Computed values

Rb4Au2AsP (space group Amm2, No. 38) by r2SCAN+rVV10 → electron density-of-states effective mass 0.40 m_e, Nc at room temperature 6.4e+18 per cm³, ΔE to next CB 0.53 eV, hole effective mass mh* 2.0 m_e, hole DOS mass mdh 1.8 m_e, VB effective density of states at room temperature 5.9e+19 per cm³
Cs2SrSnO4 (space group I-4, No. 82) by r2SCAN → electron density-of-states effective mass 0.42 m_e, Nc at room temperature 6.9e+18 per cm³, ΔE to next CB 2.53 eV, hole effective mass mh* 5.1 m_e, hole DOS mass mdh 8.0 m_e, VB effective density of states at room temperature 5.7e+20 per cm³
GaF2 (space group C2/c) by r2SCAN → electron density-of-states effective mass 0.58 m_e, Nc at room temperature 1.1e+19 per cm³, ΔE to next CB 1.25 eV, hole effective mass mh* 1.8 m_e, hole DOS mass mdh 2.5 m_e, VB effective density of states at room temperature 1e+20 per cm³
K4(CO3)2·3H2O (space group C2/c, No. 15) by r2SCAN+rVV10 → electron density-of-states effective mass 0.65 m_e, Nc at room temperature 1.3e+19 per cm³, ΔE to next CB 1.01 eV, hole effective mass mh* 12 m_e, hole DOS mass mdh 7.8 m_e, VB effective density of states at room temperature 5.5e+20 per cm³
In7GaO12 (space group C2/c) by r2SCAN → electron density-of-states effective mass 0.21 m_e, Nc at room temperature 2.4e+18 per cm³, ΔE to next CB 3.97 eV, hole effective mass mh* 5.5 m_e, hole DOS mass mdh 10 m_e, VB effective density of states at room temperature 8.2e+20 per cm³
rhombohedral alite (Ca3SiO5) by r2SCAN → electron density-of-states effective mass 0.52 m_e, Nc at room temperature 9.4e+18 per cm³, ΔE to next CB 1.35 eV, hole effective mass mh* 7.7 m_e, hole DOS mass mdh 11 m_e, VB effective density of states at room temperature 8.9e+20 per cm³
RbKRhF6 (space group P3m1, No. 156) by r2SCAN → electron density-of-states effective mass 12 m_e, Nc at room temperature 9.9e+20 per cm³, energy of the next same-spin conduction band above the lowest conduction band 2.18 eV, hole effective mass mh* 15 m_e, hole DOS mass mdh 18 m_e, VB effective density of states at room temperature 1.9e+21 per cm³
CaV2O4 (space group P2_1/c, No. 14) by r2SCAN+U → electron density-of-states effective mass 13 m_e, Nc at room temperature 1.1e+21 per cm³, energy of the next same-spin conduction band above the lowest conduction band 0.00 eV, hole effective mass mh* 9.9 m_e, hole DOS mass mdh 11 m_e, VB effective density of states at room temperature 8.8e+20 per cm³